Simulation summary

r2SCAN+rVV10 gives MoMn3As3 (P4/nmm) a cell volume of 225.8 Å³ and a number of atoms in the cell of 14.

r²SCAN predicts that BaSrGe (Pnma, #62) has a conventional cell volume (Z = 4) of 437.6 Å³ and a volume per atom of 36.47 Å³.

r²SCAN predicts that Ba3Ru2O9 (R-3c) has a cell volume (hexagonal axes, Z = 6) of 1206 Å³.

r²SCAN predicts that Ta3W (Immm) has a volume of the conventional unit cell (8 atoms) of 139.5 Å³.

WC predicts that CaPt<sub>2</sub>GaSn (P4/nmm, #129) has a unit-cell volume of 203.1 Å³, a number of formula units Z of 2 and a volume per atom of 20.31 Å³.

r²SCAN predicts that Lu2NO (P4/mmm) has a cell volume of 52.10 Å³ and a number of formula units Z of 1.

PBEsol predicts that Cu4Si2Se5S (Cm) has a cell volume V of 475.6 Å³, a number of formula units Z of 2 and a volume per atom of 19.82 Å³.

r²SCAN gives BeAl<sub>4</sub>Te<sub>7</sub> (C2, #5) a cell volume (24 atoms) of 735.4 Å³ and a volume per atom of 30.64 Å³.